First-principles data

1. Cd4Hg3S6Se [R3m], neutral Se-on-S antisite (site 1 of 6), 42-atom cell, from the pure elements: r2SCAN+D3(BJ)-ATM defect formation energy 0.23 eV
2. LaHf2Pd9 [P4/mmm], Hf_Pd^{×} defect (site 3 of 4), pure-element reservoirs, 24-atom supercell: optPBE-vdW (remark: doubtful: it includes the strain energy of another functional's geometry) defect formation energy 2.46 eV
3. Cs2K2HgAs2 [R-3m], V_K^{×} defect, pure-element reservoirs, 28-atom supercell: r2SCAN+D3(BJ)-ATM defect formation energy 1.90 eV
4. BaCu2P2 [P4/nmm], H_i^{×} defect, pure-element reservoirs, 30-atom supercell: PET-OMat-S (machine-learned potential) defect formation energy 0.13 eV
5. Pt3Cu4 [R3], B_i^{×} defect, Pt-rich limit, 28-atom supercell: DFT-LDA (remark: doubtful: it includes the strain energy of another functional's geometry) defect formation energy -0.20 eV
6. Ga3AlP2Sb2 [C2], Ga_Sb^{×} defect, pure-element reservoirs, 32-atom supercell: PET-OMat-S (machine-learned potential) defect formation energy 1.39 eV
7. C49 ZrSi2, V_Si^{×} defect, 4c site (0, 0.45, 0.25), under Si-rich conditions: DFT (r2SCAN) defect formation energy 0.91 eV
8. LaZn3As3 [Pnma], V_As^{×} defect, 4c site (0.14, 0.25, 0.57), under As-rich conditions: DFT (r2SCAN) defect formation energy 2.22 eV
9. TiMoSi [Pnma], Mo_Ti^{×} defect, pure-element reservoirs, 24-atom supercell: SevenNet-0 (machine-learned potential) defect formation energy 1.01 eV
10. GaAl7As4Sb4 [R3m], V_As^{×} defect (site 1 of 4), pure-element reservoirs, 48-atom supercell: hybrid DFT (HSE06) (remark: doubtful: it includes the strain energy of another functional's geometry) defect formation energy 4.63 eV
11. TiNiCu4Al2 [Pmmm], Ni_Al^{×} defect (next to 2 Al, 8 Cu and 2 Ti), pure-element reservoirs, 32-atom supercell: DFT (PBEsol) defect formation energy -0.06 eV
12. Ga5As3Sb2 [Cm], neutral F interstitial, 30-atom cell, from the pure elements: r2SCAN-L (remark: doubtful: it includes the strain energy of another functional's geometry) defect formation energy -2.02 eV
13. Ti3Sn7O20 [Cmmm], V_Sn^{×} defect, Wyck. 4l, x/a = 0, y/b = 0.5, z/c = 0.1, Sn-rich chemical potential limit: DFT (r2SCAN) defect formation energy 10.40 eV
14. alpha-Ga4GeO8, V_Ga^{×} defect, 4i site at (0.46, 0, 0.28), Ga-rich conditions: DFT (r2SCAN) defect formation energy 9.34 eV
15. Sn4Ge2STe5 [P3m1], V_Sn^{×} defect (site 1 of 4), pure-element reservoirs, 36-atom supercell: DFT-LDA (remark: doubtful: it includes the strain energy of another functional's geometry) defect formation energy 0.77 eV
16. Cs3CdCl5 [I4/mcm], V_Cl^{×} defect (6-fold site), pure-element reservoirs, 36-atom supercell: DFT (r2SCAN) defect formation energy 3.46 eV